Calculated properties

[OFR2] Y2ScAs2 (space group P4/mbm): average DOS within approximately ±0.4 eV of the Fermi level = 0.723 states/eV per atom
[DFT (PBEsol)] Ru5Rh (space group C2/m): average DOS within approximately ±0.4 eV of the Fermi level = 0.869 states/eV per atom